formula; space group; system; method; result
Dy-211 (BaDy2CuO5); -; evaluated at temperature T = 600 K; r2SCAN; "lattice thermal conductivity within one 100 nm grain (a) 1.9 W/(m K); lattice thermal conductivity within one 100 nm grain (b) 2.2 W/(m K); lattice thermal conductivity within one 100 nm grain (c) 1.6 W/(m K)"
RhPS4; P-1, No. 2; evaluated at temperature T = 300 K; r²SCAN+rVV10; "lattice thermal conductivity within one 100 nm grain (a) 14 W/(m K); lattice thermal conductivity within one 100 nm grain (b) 0.92 W/(m K); lattice thermal conductivity within one 100 nm grain (c) 1.2 W/(m K)"
Hf2FeNiBi2; I-42d, No. 122; evaluated at temperature T = 300 K; r2SCAN; "lattice thermal conductivity within one 100 nm grain (a) 9.6 W/(m K); lattice thermal conductivity within one 100 nm grain (b) 9.6 W/(m K); lattice thermal conductivity within one 100 nm grain (c) 9.3 W/(m K)"
RuS2 (ruthenium disulfide); Pnnm, No. 58; evaluated at temperature T = 600 K; r2SCAN; "lattice thermal conductivity within one 100 nm grain (a) 9.8 W/(m K); lattice thermal conductivity within one 100 nm grain (b) 10 W/(m K); lattice thermal conductivity within one 100 nm grain (c) 14 W/(m K)"
denningite-type CuMnTe4O10; -; evaluated at temperature T = 300 K; r²SCAN+U; "lattice thermal conductivity within one 100 nm grain (a) 0.98 W/(m K); lattice thermal conductivity within one 100 nm grain (b) 0.98 W/(m K); lattice thermal conductivity within one 100 nm grain (c) 2.0 W/(m K)"
MoSiP3O11; R-3c, No. 167; evaluated at temperature T = 300 K; r²SCAN+U; "lattice thermal conductivity within one 100 nm grain (a) 2.6 W/(m K); lattice thermal conductivity within one 100 nm grain (b) 2.6 W/(m K); lattice thermal conductivity within one 100 nm grain (c) 3.0 W/(m K)"
LaCrO4(OH); P21/c; at 300 K; r2SCAN; "lattice thermal conductivity within one 100 nm grain (a) 1.5 W/(m K); lattice thermal conductivity within one 100 nm grain (c) 1.5 W/(m K)"
alpha-sodium ferrite; R-3m, No. 166; evaluated at temperature T = 600 K; r²SCAN+U; "lattice thermal conductivity within one 100 nm grain (a) 5.3 W/(m K); lattice thermal conductivity within one 100 nm grain (b) 5.3 W/(m K); lattice thermal conductivity within one 100 nm grain (c) 2.6 W/(m K)"